Calculated properties

- Ga3PSb2 in P3m1, #156: GAM volume of the conventional unit cell 167.0 Å³, number of formula units Z 1, volume per atom 27.83 Å³
- ordered Mg0.2Hg0.4Cd0.4Se in I-4m2, #119: r²SCAN+rVV10 volume of the conventional unit cell 562.8 Å³, number of atoms in the cell 20
- EuCmZrVO6 in Cm, #8: r²SCAN+U volume of the conventional unit cell 256.0 Å³, number of atoms in the cell 20, volume per atom 12.80 Å³
- YMg2Pd3 in P4/mmm: r2SCAN volume of the conventional unit cell (6 atoms) 106.3 Å³
- Pt6Al8Si in R-3, #148: PBEsol volume of the conventional unit cell (hexagonal axes) 708.6 Å³, number of atoms in the cell 45, volume per atom 15.75 Å³
- spinel CdCr2Se4: r²SCAN+rVV10 volume of the conventional unit cell (56 atoms) 1246 Å³
- KSmSe2 in R-3m, #166: r²SCAN+rVV10 volume of the conventional unit cell (hexagonal axes) 355.6 Å³, number of atoms in the cell 12, volume per atom 29.63 Å³
- Mg2SbAs3 in C2, #5: SevenNet-0 (machine-learned potential) volume of the conventional unit cell 315.7 Å³, number of formula units Z 2
- L12 Ni3Sn in Pm-3m, #221: r2SCAN volume of the conventional unit cell (4 atoms) 50.16 Å³, volume per atom 12.54 Å³
- Sc2ZrNi3 in Cmmm, #65: r2SCAN volume of the conventional unit cell (12 atoms) 191.2 Å³
- Pr2Ru2Al2C in C2/m, #12: PET-OMat-S (machine-learned potential) volume of the conventional unit cell 276.3 Å³, number of atoms in the cell 14
- RuIr3 in Pmmm, #47: r2SCAN volume of the conventional unit cell 56.09 Å³, number of formula units Z 1, volume per atom 14.02 Å³
- Ti4C3O in Cmmm, #65: r2SCAN volume of the conventional unit cell (Z = 2) 160.3 Å³
- BaAl2O4 in Ama2, #40: PBEsol volume of the conventional unit cell (Z = 4) 411.5 Å³, volume per atom 14.70 Å³
- ZrCoSi2 in P4/mmm, #123: PET-OMat-S (machine-learned potential) volume of the conventional unit cell (Z = 1) 57.19 Å³, volume per atom 14.30 Å³
- ZnSe in Cmc21, #36: PBEsol volume of the conventional unit cell 178.9 Å³, number of formula units Z 4
- InGa2BP4 in Pm, #6: HISS volume of the conventional unit cell (8 atoms) 151.1 Å³
- CrRu4Ga2Al in I41/amd: r2SCAN volume of the conventional unit cell (Z = 4) 428.2 Å³
- KNaMgCl4 in P21/m: r²SCAN+rVV10 volume of the conventional unit cell (Z = 2) 372.0 Å³
- Sc2InAlGa2N6 in Pm, #6: HSE06 volume of the conventional unit cell (12 atoms) 124.2 Å³
- Ta7Ag6 in R-3m: EAM (force field) volume of the conventional unit cell (hexagonal axes, Z = 3) 709.7 Å³
- VSnS4 in P2/m, #10: PBE+D3(BJ) volume of the conventional unit cell 117.1 Å³, number of atoms in the cell 6, volume per atom 19.51 Å³
- MoRe in Pm-3m, #221: PBE volume of the conventional unit cell 30.74 Å³, number of atoms in the cell 2
- MnAs in Pnma, #62: revPBE (remark: doubtful) volume of the conventional unit cell 140.2 Å³, number of formula units Z 4
- AcTe in Pm-3m, #221: LDA volume of the conventional unit cell (Z = 1) 62.64 Å³
- Kr in P63/mmc, #194: SevenNet-0+D3(BJ) (machine-learned potential) volume of the conventional unit cell (2 atoms) 103.8 Å³
- ZnIn5 in C2/m: r2SCAN volume of the conventional unit cell 293.6 Å³, number of formula units Z 2
- MnFe2IrO6 in I212121, #24: r²SCAN+U volume of the conventional unit cell 856.0 Å³, number of atoms in the cell 80
- α-cristobalite SiO2: PBE volume of the conventional unit cell (Z = 4) 184.3 Å³
- Ge3PbC4 in Pm, #6: r2SCAN volume of the conventional unit cell 122.0 Å³, number of atoms in the cell 8
- LuSBr in Pmmn: rev-vdW-DF2 volume of the conventional unit cell 164.8 Å³, number of atoms in the cell 6
- Ta3Pd2 in I4/mmm, #139: PBEsol volume of the conventional unit cell 163.9 Å³, number of atoms in the cell 10